First-principles data

Task: estimate the r2SCAN + spin-orbit coupling result for mobile electrons in 2H-MoSe2 (remark: The undoped crystal's own electrons and holes change the coefficient by 10 μV/K or more up to 10¹⁸ per cm³ at 900 K, and the second set's often at heavier doping and lower temperature too. Those values hang on the gap, and on giving electrons and holes the same relaxation time. r2SCAN usually makes a gap too narrow. HSE06 gives these bands a gap of 1.37 eV).
Answer: Seebeck coefficient at 300 K (doping 1e+18 per cm³) -588 μV/K, Seebeck coefficient at 300 K (doping 1e+19 per cm³) -391 μV/K, Seebeck coefficient at 300 K (doping 1e+20 per cm³) -205 μV/K and Seebeck coefficient at 300 K (doping 1e+21 per cm³) -80 μV/K

Task: estimate the r2SCAN+rVV10 result for Ga2Sn2O5 (gallium tin oxide) in Pbcn.
Answer: formation energy -1.81 eV per atom